BaV(BO3)2 (space group R-3); r2SCAN+U and HSE06; highest polar longitudinal frequency: 1418 cm-1
LiSmO2 (space group P2_1/c); r2SCAN; highest polar longitudinal frequency: 694 cm-1
TlCuZrS3 (space group Cmcm); r2SCAN; highest polar longitudinal frequency: 331 cm-1
TlHgCl3 (space group Pnma); r2SCAN and r2SCAN+rVV10; highest polar longitudinal frequency: 285 cm-1
FeSeS (space group Pmn21); r2SCAN; highest polar longitudinal frequency: 434 cm-1
RbCa(CO3)F (rubidium calcium carbonate fluoride) (space group P-62m); r2SCAN; highest polar longitudinal frequency: 1535 cm-1
MgHfO3 (magnesium hafnate) (space group R3c); r2SCAN; highest polar longitudinal frequency: 745 cm-1
LiGdO2 (space group Pnma); r2SCAN and HSE06; highest polar longitudinal frequency: 703 cm-1